First-principles data

Nb2K2Rb6O9 (P-1, No. 2)
functional: DFT-LDA
net magnetic moment: 0.00 μB/formula unit

SnBaSb2 (I-42d, No. 122)
functional: r2SCAN+rVV10
net magnetic moment: 0.00 μB per formula unit

ScBaRbSi2O7 (P2_1/m, No. 11)
functional: r2SCAN meta-GGA
magnetic moment: 0.00 μB/formula unit

Li2NaN (R-3m, No. 166)
functional: r2SCAN meta-GGA
net moment: 0.00 μB/formula unit

NbVBi3O9 (P2_1, No. 4)
functional: r2SCAN meta-GGA
remark: another spin order may be lower
net moment per formula unit: 1.01 μB

Pd2NpSi2 (I4/mmm, No. 139)
functional: HISS
magnetic moment: 0.00 μB per formula unit

CdLi2GeO4 (Pmn2_1, No. 31)
functional: r2SCAN meta-GGA
net magnetic moment: 0.00 μB/formula unit

CaSnTe2 (P4/nmm)
functional: r2SCAN+rVV10
magnetic moment per formula unit: 0.00 μB

TiLi2O3 (Cc, No. 9)
functional: DFT (PBE)
total spin moment: 0.00 μB per formula unit

CrAg2O3 (Pnna, No. 52)
functional: r2SCAN meta-GGA
remark: another spin order may be lower
net magnetic moment: 2.00 μB/formula unit

Al6Rh2Co3Pt (Amm2, No. 38)
functional: r2SCAN meta-GGA
remark: doubtful; another spin order may be lower
magnetic moment per formula unit: 2.25 μB

Al3Nb2Sc2 (P6/mmm, No. 191)
functional: r2SCAN meta-GGA
magnetic moment: 0.00 μB per formula unit

Zn2GaO6N (Cm, No. 8)
functional: r2SCAN+rVV10
total magnetic moment: 0.00 μB per formula unit

CuF3 (C2/m)
functional: PBEsol+D3
remark: other calculations of this phase find no net moment
net magnetic moment: 2.0 μB/formula unit

MnHgSeTe (P3m1, No. 156)
functional: MS-PBEl
remark: not the ground state
net moment per formula unit: 4.99 μB

BeGa2SnP4 (I-4)
functional: r2SCAN meta-GGA
total spin moment: 0.00 μB per formula unit